Computed values

According to r2SCAN meta-GGA, AlPt2CaSi [I-4m2] has an interband contribution to ε2 at 3 eV of 5.7 and an interband contribution to ε2 at 5 eV of 4.8.
According to r2SCAN meta-GGA, Sn2NbTi5 [I4/mmm] has an interband contribution to ε2 at 3 eV of 14 and an interband contribution to ε2 at 5 eV of 9.8.
At the r2SCAN meta-GGA level, MnTi2Zr [Immm] shows an interband contribution to ε2 at 0.5 eV of 36, an interband contribution to ε2 at 0.75 eV of 40, an interband contribution to ε2 at 1 eV of 36, an interband contribution to ε2 at 1.25 eV of 28, an interband contribution to ε2 at 1.5 eV of 29 and an interband contribution to ε2 at 2 eV of 32.
According to r2SCAN meta-GGA, RuTa11 [Immm] has an interband contribution to ε2 at 0.5 eV of 89, an interband contribution to ε2 at 0.75 eV of 41, an interband contribution to ε2 at 1 eV of 23, an interband contribution to ε2 at 1.25 eV of 19, an interband contribution to ε2 at 1.5 eV of 20 and an interband contribution to ε2 at 2 eV of 17.
According to r2SCAN meta-GGA, Au3Sc5 [P6_3/mcm] has an interband contribution to ε2 at 0.5 eV of 87, an interband contribution to ε2 at 0.75 eV of 42, an interband contribution to ε2 at 1 eV of 44, an interband contribution to ε2 at 1.25 eV of 29, an interband contribution to ε2 at 1.5 eV of 19 and an interband contribution to ε2 at 2 eV of 16.
At the r2SCAN meta-GGA level, GaCo4V3 [P4/mmm] shows an interband contribution to ε2 at 3 eV of 29 and an interband contribution to ε2 at 5 eV of 7.9.
At the r2SCAN meta-GGA level, InPt6Ta [P4/mmm] shows an interband contribution to ε2 at 3 eV of 22 and an interband contribution to ε2 at 5 eV of 8.2.
At the r2SCAN meta-GGA level, Al3Ni2Ca2 [C2/m] shows an interband contribution to ε2 at 3 eV of 10 and an interband contribution to ε2 at 5 eV of 5.6.
At the r2SCAN meta-GGA level, Zn3Cu4Ti [P4/mmm] shows an interband contribution to ε2 at 3 eV of 22 and an interband contribution to ε2 at 5 eV of 8.2.
At the r2SCAN meta-GGA level, IrMo3Ti4 [Pmmm] shows an interband contribution to ε2 at 3 eV of 19 and an interband contribution to ε2 at 5 eV of 13.
At the r2SCAN meta-GGA level, Zn15Ru2Y2 [R-3m] shows an interband contribution to ε2 at 0.5 eV of 116, an interband contribution to ε2 at 0.75 eV of 83, an interband contribution to ε2 at 1 eV of 58, an interband contribution to ε2 at 1.25 eV of 43, an interband contribution to ε2 at 1.5 eV of 32 and an interband contribution to ε2 at 2 eV of 25.
At the r2SCAN meta-GGA level, Rh7Sr2P6 [P-42_1m] shows an interband contribution to ε2 at 0.5 eV of 36, an interband contribution to ε2 at 0.75 eV of 22, an interband contribution to ε2 at 1 eV of 25, an interband contribution to ε2 at 1.25 eV of 23, an interband contribution to ε2 at 1.5 eV of 21 and an interband contribution to ε2 at 2 eV of 21.